DFT results

Calculations on tetragonal CdP2 with r2SCAN yield a Froehlich coupling parameter of the electron polaron of 0.327, an electron polaron binding energy Ep of 8.1 meV, an electron polaron mass of 0.53 m0, a Fröhlich coupling constant α for holes of 0.430, a hole polaron binding energy of 11 meV and a m* (hole polaron) of 0.93 m0.

Calculations on the (10-10) face of Cd5ZnSe6 in P31m (19.1 Å thick) with LDA (remark: doubtful: it includes the strain energy of another functional's geometry) yield an E_surf of 0.47 J/m².

With r²SCAN+rVV10 with HSE06 band edges, we obtain for the orthorhombic Si2N2O(110)/cubic BeS(110) interface a valence-band offset (Si2N2O minus BeS) of -0.28 eV and a conduction-band offset (Si2N2O minus BeS) of 2.29 eV.

Calculations on CoIr2 in I4/mmm with r2SCAN yield an average partial charge on cobalt by Bader partitioning of 0.46 e and an average partial charge on iridium by Bader partitioning of -0.23 e.

With r2SCAN, we obtain for ScPt on a GaSb(110) substrate an interfacial energy of 0.38 J/m².

Calculations on hole-type charge carriers in α-Na2S2 with HSE06 + spin-orbit coupling yield a thermoelectric power at 600 K and a carrier density of 1e+18 cm⁻³ of 685 uV/K, a thermoelectric power at 600 K and a carrier density of 1e+19 cm⁻³ of 487 uV/K, a thermoelectric power at 600 K and a carrier density of 1e+20 cm⁻³ of 295 uV/K and a thermoelectric power at 600 K and a carrier density of 1e+21 cm⁻³ of 130 uV/K.

With Boltzmann equation in PET-MAD, on a structure that the potential relaxed and DFT didn't, we obtain for CaHfV2O8 in I-4 (temperature: 300) a relative weight of the Wigner coherence term in κ_lat at 300 K (BTE with an ML interatomic potential) of 12.73 %, a MLIP-BTE ratio of four-phonon to total scattering for heat-conducting modes at T = 300 K of 3.2 %, a κ-weighted median phonon MFP (MLIP, BTE, 300 K) of 12.8 nm, a lattice contribution to the a-axis thermal conductivity at 300 K (MLFF + BTE) of 4.62 W/m-K, a phononic thermal conductivity κph parallel to the crystallographic b axis at 300 K from the BTE with a machine learning potential (MLP) of 4.62 W/m-K and a phonon thermal conductivity along the c axis at 300 K from the BTE with an ML potential of 2.99 W/m-K.

With optB88-vdW, we obtain for AgCa2GaTe4 in I-42m a calculated band gap of 1.19 eV.

With r²SCAN with HSE06 band edges, we obtain for the crystalline Nb3AlN4/HfO2 interface, with 4.5 O/nm² at the interface (remark: a learned potential made the glass; doubtful) a barrier height ΦBp of 3.353 eV.

Calculations on diffusion of interstitial Na in CaF2 (fluorite-type, charge state +1) with RPA+ on HSE06's orbitals (remark: this method missed its lab check) yield an energy barrier for migration in three dimensions of 2.63 eV.

Calculations on Mg2HfTiN4 in P2/m with r²SCAN + spin-orbit coupling (remark: The undoped crystal's own electrons and holes change the coefficient by 10 μV/K or more up to 10¹⁸ per cm³ at 900 K, and the second set's often at heavier doping and lower temperature too. Those values hang on the gap, and on giving electrons and holes the same relaxation time. r2SCAN usually makes a gap too narrow. HSE06 gives these bands a gap of 1.54 eV) yield a thermopower S (undoped, T = 600 K) of -144 uV/K and a thermopower S (undoped, T = 900 K) of -116 uV/K.

With LDA, we obtain for InGaSe3 in Cc a calculated band gap of 0.72 eV.